compound  space group  theory  remark  result
Ni4Pt4Cu  I4/mmm  EAM (force field)  -  unit cell volume (Z = 2) 223.0 Å³
ordered In<sub>0.25</sub>Ga<sub>0.75</sub>N  P3m1  GGA-PBEsol  -  volume of the unit cell (8 atoms) 98.84 Å³
ScInGa<sub>2</sub>S<sub>6</sub>  Imm2  GGA-PBEsol  -  unit cell volume 843.6 Å³; number of atoms in the cell 40
Fe<sub>4</sub>Ta<sub>2</sub>O<sub>9</sub>  P-3c1  GGA-PBE  -  unit cell volume 337.4 Å³; number of formula units Z 2; volume per atom 11.25 Å³
FeBiO  R-3m  GGA-PBEsol  doubtful: it relaxed to a cell whose proportions differ from the given one's by over 8%  unit-cell volume (hexagonal axes, 18 atoms) 301.5 Å³
NaLaTe<sub>2</sub>  R-3m  LDA  -  volume of the unit cell (hexagonal axes, 12 atoms) 391.0 Å³
La<sub>2</sub>Zr<sub>2</sub>Se<sub>7</sub>  Fd-3m  HSE  -  volume of the conventional unit cell (Z = 8) 2493 Å³
Tl2InAlP4  I-4  r²SCAN  -  unit-cell volume 401.4 Å³; number of formula units Z 2; volume per atom 25.09 Å³
NiBSb2  P-1  r2SCAN+rVV10  -  unit cell volume 1538 Å³; number of formula units Z 20; volume per atom 19.22 Å³
Pb3HfZr2O9  Cmmm  SevenNet-0 (machine-learned potential)  -  volume of the conventional unit cell 443.5 Å³; number of atoms in the cell 30
V<sub>3</sub>Te<sub>2</sub>Se  P6<sub>3</sub>/mmc  r2SCAN+rVV10  -  cell volume V 254.0 Å³; number of atoms in the cell 12; volume per atom 21.17 Å³
Nb<sub>2</sub>FeCo  Cm  r²SCAN  -  volume of the conventional unit cell (48 atoms) 695.5 Å³
Sc<sub>5</sub>Mn<sub>2</sub>B<sub>7</sub>  Cmmm  GGA-PBE  -  conventional cell volume (28 atoms) 364.8 Å³; volume per atom 13.03 Å³
matlockite-type lead fluoroiodide  -  rev-vdW-DF2  -  unit cell volume (Z = 2) 160.1 Å³; volume per atom 26.69 Å³
Ni<sub>2</sub>GeSi  Pmn2<sub>1</sub>  MACE-MPA-0 (machine-learned potential)  -  volume of the unit cell 102.8 Å³; number of formula units Z 2
ordered GaP<sub>0.4</sub>As<sub>0.6</sub>  I-4m2  r²SCAN  -  cell volume (20 atoms) 434.2 Å³; volume per atom 21.71 Å³
orthorhombic praseodymium scandate  -  HSE06+D3  -  volume of the unit cell 255.0 Å³; number of atoms in the cell 20
Ba3P6O6N8  P-3  r²SCAN  -  volume of the conventional unit cell (23 atoms) 302.0 Å³; volume per atom 13.13 Å³
HfPt5Al  P4/mmm  GGA-PBEsol  -  unit cell volume (7 atoms) 111.4 Å³; volume per atom 15.91 Å³
ordered ScTe<sub>0.5</sub>Se<sub>1.5</sub>  P1  HSE  -  volume of the unit cell 314.3 Å³; number of atoms in the cell 12; volume per atom 26.19 Å³
ThZr<sub>2</sub>N<sub>4</sub>  Cmcm  r²SCAN  -  unit cell volume (Z = 4) 380.5 Å³
CsYBe4N4  P4/nbm  r2SCAN+rVV10  -  cell volume V 257.2 Å³; number of formula units Z 2
Ta<sub>4</sub>W  R-3m  LDA  -  cell volume V (hexagonal axes) 251.3 Å³; number of formula units Z 3; volume per atom 16.76 Å³
K<sub>2</sub>ZnNiO<sub>4</sub>  P2/c  r²SCAN  -  conventional cell volume 190.2 Å³; number of atoms in the cell 16; volume per atom 11.89 Å³